Calculated properties

| crystal | space group | theory | result |
|---|---|---|---|
| SrAg3Ga2 | C2/m | r²SCAN | states at the Fermi level per eV per atom of its element (Sr 4d) 0.51; states at the Fermi level per eV per atom of its element (Ag 4d) 0.069; states at the Fermi level per eV per atom of its element (Ga 4s) 0.044; states at the Fermi level per eV per atom of its element (Ga 4p) 0.71 |
| Cu$_{11}$Sb$_3$ | Amm2, orthorhombic | r²SCAN | states at the Fermi level per eV per atom of its element (Cu 3d) 0.071; states at the Fermi level per eV per atom of its element (Sb 5s) 0.033; states at the Fermi level per eV per atom of its element (Sb 5p) 0.35 |
| CaPd$_3$Cu$_8$ | P3m1, trigonal | r²SCAN | states at the Fermi level per eV per atom of its element (Ca 3d) 0.29; states at the Fermi level per eV per atom of its element (Pd 4d) 0.30; states at the Fermi level per eV per atom of its element (Cu 3d) 0.099 |
| Rh3ErB2 | P6/mmm | r²SCAN | states at the Fermi level per eV per atom of its element (Er 5d) 0.31; states at the Fermi level per eV per atom of its element (Rh 4d) 0.39; states at the Fermi level per eV per atom of its element (B 2p) 0.21 |
| AgZn$_4$Ga$_4$ | I4/mmm, tetragonal | r²SCAN | states at the Fermi level per eV per atom of its element (Ag 4d) 0.056; states at the Fermi level per eV per atom of its element (Zn 3d) 0.008; states at the Fermi level per eV per atom of its element (Ga 4s) 0.12; states at the Fermi level per eV per atom of its element (Ga 4p) 0.28 |
| Ba7Ru4O15Cl2 | R-3m | r²SCAN | states at the Fermi level per eV per atom of its element (Ba 5d) 0.007; states at the Fermi level per eV per atom of its element (Ru 4d) 0.37; states at the Fermi level per eV per atom of its element (O 2p) 0.043; states at the Fermi level per eV per atom of its element (Cl 3p) 0.00 |
| Ta$_4$AlC$_2$ | Cmcm, orthorhombic | r²SCAN | states at the Fermi level per eV per atom of its element (Ta 5d) 0.51; states at the Fermi level per eV per atom of its element (Al 3p) 0.12; states at the Fermi level per eV per atom of its element (C 2p) 0.082 |
| tricopper arsenide (Cu$_3$As) | Pm-3m, cubic | r²SCAN | states at the Fermi level per eV per atom of its element (Cu 3d) 0.11; states at the Fermi level per eV per atom of its element (As 4s) 0.035; states at the Fermi level per eV per atom of its element (As 4p) 0.49 |
| GdNi$_2$GeSi | I4mm, tetragonal | r²SCAN | states at the Fermi level per eV per atom of its element (Gd 5d) 0.73; states at the Fermi level per eV per atom of its element (Gd 4f) 0.035; states at the Fermi level per eV per atom of its element (Ni 3d) 0.78; states at the Fermi level per eV per atom of its element (Ge 4s) 0.041; states at the Fermi level per eV per atom of its element (Ge 4p) 0.37; states at the Fermi level per eV per atom of its element (Si 3p) 0.32 |
| FeNi$_6$Ag | P4/mmm, tetragonal | r²SCAN | states at the Fermi level per eV per atom of its element (Fe 3d) 0.27; states at the Fermi level per eV per atom of its element (Ni 3d) 0.79; states at the Fermi level per eV per atom of its element (Ag 4d) 0.18 |
| PdPtCuSb | F-43m, cubic | r²SCAN | states at the Fermi level per eV per atom of its element (Pd 4d) 0.28; states at the Fermi level per eV per atom of its element (Pt 5d) 0.37; states at the Fermi level per eV per atom of its element (Cu 3d) 0.13; states at the Fermi level per eV per atom of its element (Sb 5s) 0.13; states at the Fermi level per eV per atom of its element (Sb 5p) 0.42 |
| Y$_2$Sc$_2$O | P4/mmm, tetragonal | r²SCAN | states at the Fermi level per eV per atom of its element (Y 4d) 0.98; states at the Fermi level per eV per atom of its element (Sc 3d) 1.28; states at the Fermi level per eV per atom of its element (O 2p) 0.032 |
| Ba2Pd3Zn5 | Ibam | r²SCAN | states at the Fermi level per eV per atom of its element (Ba 5d) 0.56; states at the Fermi level per eV per atom of its element (Pd 4d) 0.13; states at the Fermi level per eV per atom of its element (Zn 3d) 0.006 |
| Ba$_5$PtAg | P2$_1$/m, monoclinic | r²SCAN | states at the Fermi level per eV per atom of its element (Ba 5d) 0.98; states at the Fermi level per eV per atom of its element (Pt 5d) 0.049; states at the Fermi level per eV per atom of its element (Ag 4d) 0.032 |
| Ca$_2$Ir$_3$CuGe$_4$ | P-4m2, tetragonal | r²SCAN | states at the Fermi level per eV per atom of its element (Ca 3d) 0.42; states at the Fermi level per eV per atom of its element (Ir 5d) 0.59; states at the Fermi level per eV per atom of its element (Cu 3d) 0.13; states at the Fermi level per eV per atom of its element (Ge 4s) 0.049; states at the Fermi level per eV per atom of its element (Ge 4p) 0.43 |
| AgCuSb2Se4 | C2 | r²SCAN+rVV10 | states at the Fermi level per eV per atom of its element (Ag 4d) 0.004; states at the Fermi level per eV per atom of its element (Cu 3d) 0.019; states at the Fermi level per eV per atom of its element (Sb 5s) 0.005; states at the Fermi level per eV per atom of its element (Sb 5p) 0.014; states at the Fermi level per eV per atom of its element (Se 4p) 0.016 |
| Hf$_3$NbZn$_4$ | P4/mmm, tetragonal | r²SCAN | states at the Fermi level per eV per atom of its element (Hf 5d) 0.39; states at the Fermi level per eV per atom of its element (Nb 4d) 0.42; states at the Fermi level per eV per atom of its element (Zn 3d) 0.007 |
| Hf4Ru2In5 | P2/m | r²SCAN | states at the Fermi level per eV per atom of its element (Hf 5d) 0.65; states at the Fermi level per eV per atom of its element (Ru 4d) 0.44; states at the Fermi level per eV per atom of its element (In 5s) 0.039; states at the Fermi level per eV per atom of its element (In 5p) 0.35 |
| Sr$_2$Pd$_4$AuBi$_3$ | P-4m2, tetragonal | r²SCAN+rVV10 | states at the Fermi level per eV per atom of its element (Sr 4d) 0.36; states at the Fermi level per eV per atom of its element (Pd 4d) 0.30; states at the Fermi level per eV per atom of its element (Au 5d) 0.084; states at the Fermi level per eV per atom of its element (Bi 6s) 0.040; states at the Fermi level per eV per atom of its element (Bi 6p) 0.56 |
| Bi$_4$F$_{15}$ | R-3c, rhombohedral | r²SCAN | states at the Fermi level per eV per atom of its element (Bi 6s) 0.37; states at the Fermi level per eV per atom of its element (Bi 6p) 0.044; states at the Fermi level per eV per atom of its element (F 2p) 0.19 |
| CoIr3 | P63/mmc | r²SCAN | states at the Fermi level per eV per atom of its element (Co 3d) 1.11; states at the Fermi level per eV per atom of its element (Ir 5d) 0.68 |
| Cr$_3$Se$_8$ | R-3, rhombohedral | r²SCAN | states at the Fermi level per eV per atom of its element (Cr 3d) 0.027; states at the Fermi level per eV per atom of its element (Se 4p) 0.023 |
| Sc4IrGe8 | Pmm2 | r²SCAN | states at the Fermi level per eV per atom of its element (Sc 3d) 0.47; states at the Fermi level per eV per atom of its element (Ir 5d) 0.49; states at the Fermi level per eV per atom of its element (Ge 4s) 0.029; states at the Fermi level per eV per atom of its element (Ge 4p) 0.24 |
| LaPt$_2$In | P6$_3$/mmc, hexagonal | r²SCAN | states at the Fermi level per eV per atom of its element (La 5d) 0.52; states at the Fermi level per eV per atom of its element (La 4f) 0.072; states at the Fermi level per eV per atom of its element (Pt 5d) 0.17; states at the Fermi level per eV per atom of its element (In 5s) 0.060; states at the Fermi level per eV per atom of its element (In 5p) 0.62 |
| FeCo$_2$Pd$_6$ | C2/m, monoclinic | r²SCAN | states at the Fermi level per eV per atom of its element (Fe 3d) 0.44; states at the Fermi level per eV per atom of its element (Co 3d) 0.79; states at the Fermi level per eV per atom of its element (Pd 4d) 0.44 |
| Ba$_2$ScZrS$_6$ | P2$_1$/c, monoclinic | r²SCAN+rVV10 | states at the Fermi level per eV per atom of its element (Ba 5d) 0.16; states at the Fermi level per eV per atom of its element (Sc 3d) 0.053; states at the Fermi level per eV per atom of its element (Zr 4d) 0.049; states at the Fermi level per eV per atom of its element (S 3p) 1.22 |
| MgIrPdSn | F-43m, cubic | r²SCAN | states at the Fermi level per eV per atom of its element (Ir 5d) 0.74; states at the Fermi level per eV per atom of its element (Pd 4d) 0.31; states at the Fermi level per eV per atom of its element (Sn 5s) 0.061; states at the Fermi level per eV per atom of its element (Sn 5p) 0.43 |
| Hf$_5$Ir$_3$ | P6$_1$22, hexagonal | r²SCAN | states at the Fermi level per eV per atom of its element (Hf 5d) 0.86; states at the Fermi level per eV per atom of its element (Ir 5d) 0.27 |
| RhPd$_4$Cu$_5$ | P4/mmm, tetragonal | r²SCAN | states at the Fermi level per eV per atom of its element (Rh 4d) 1.48; states at the Fermi level per eV per atom of its element (Pd 4d) 0.43; states at the Fermi level per eV per atom of its element (Cu 3d) 0.34 |
| Cu$_5$O(PO$_4$)$_3$ | P2$_1$/m, monoclinic | r²SCAN | states at the Fermi level per eV per atom of its element (Cu 3d) 0.24; states at the Fermi level per eV per atom of its element (P 3p) 0.004; states at the Fermi level per eV per atom of its element (O 2p) 0.13 |
| FrCo$_5$Se$_8$ | C2/m, monoclinic | r²SCAN | states at the Fermi level per eV per atom of its element (Co 3d) 0.14; states at the Fermi level per eV per atom of its element (Se 4p) 0.048 |
| Mg$_3$ZrNi$_8$ | R3m, rhombohedral | r²SCAN | states at the Fermi level per eV per atom of its element (Zr 4d) 0.38; states at the Fermi level per eV per atom of its element (Ni 3d) 0.86 |